Calculated properties

CaO$_{6}$H$_{4}$ (C2/m, No. 12) by r²SCAN → cell volume V 244.0 Å³, number of formula units Z 2